First-principles data

Formula  Symmetry  Case  Functional  BEEF-vdW excess energy over the more stable structure reported for the trial [meV atom⁻¹]
V2O5 (vanadia)  #12  compare: structure  BEEF-vdW against the same structure  40